DFT results

With r²SCAN+rVV10, we obtain for monoclinic GaRhSe₃ in P2₁/m an in-plane electron mass of 0.81 m_e, a density-of-states mass of conduction electrons of 1.7 m_e, an effective conduction band density of states (300 K) of 5.4e+19 cm⁻³, a ΔE to next CB of 0.40 eV, an effective hole mass of 1.2 m_e and a hole mass m_h along the layers of 1.5 m_e. Calculations on triclinic C₁₂H₁₂CdCl₂N₂O₂ in P-1 with r²SCAN+rVV10 yield an in-plane electron mass of 2.2 m_e, a density-of-states mass of conduction electrons of 2.7 m_e, an effective conduction band density of states (300 K) of 1.1e+20 cm⁻³, a ΔE to next CB of 1.57 eV, an effective hole mass of 4.8 m_e and a hole mass m_h along the layers of 4.8 m_e. With r²SCAN+rVV10, we obtain for orthorhombic LiH₂At in Cmcm an in-plane electron mass of 0.40 m_e, a density-of-states mass of conduction electrons of 0.90 m_e, an effective conduction band density of states (300 K) of 2.1e+19 cm⁻³, a ΔE to next CB of 0.41 eV, an effective hole mass of 1.5 m_e and a hole mass m_h along the layers of 2.2 m_e. Calculations on TiNbO4(OH) in Pnma with r²SCAN+rVV10 yield an in-plane electron mass of 1.3 m_e, a density-of-states mass of conduction electrons of 4.2 m_e, an effective conduction band density of states (300 K) of 2.2e+20 cm⁻³, a ΔE to next CB of 0.00 eV, an effective hole mass of 5.8 m_e and a hole mass m_h along the layers of 4.5 m_e.